hybrid DFT (HSE06) run on Hf2WTiO8 (hafnium tungsten titanium oxide) (space group Cmm2), (0 1 0) surface plane, 10.1 Å film finished: magnetic moment = 0.11 μB per atom
r2SCAN+U run on Cu2MnZr8(PO4)12 (space group P-1) finished: magnetic moment = 0.07 μB per atom
DFT-PBEsol run on ErAuCu4 intermetallic (space group F-43m), +1.2% biaxial strain in the (001) plane finished: magnetic moment = 0.42 μB per atom
r2SCAN+U run on NiSnF6 (nickel tin fluoride) (space group R-3) finished: magnetic moment = 0.00 μB per atom
DFT-PBEsol run on Eu3In2P4 (europium indium phosphide) (space group Pnnm) finished: magnetic moment = 2.32 μB per atom
DFT (r2SCAN) run on Ag3Sn6As (space group P-4) finished: magnetic moment = 0.00 μB per atom
DFT (r2SCAN) run on RbGd3F10 (rubidium gadolinium fluoride) (space group P6_3mc) finished: magnetic moment = 0.00 μB per atom
DFT (r2SCAN) run on BaAu2NbS4 (barium gold niobium sulfide) (space group I4/mmm) finished: magnetic moment = 0.00 μB per atom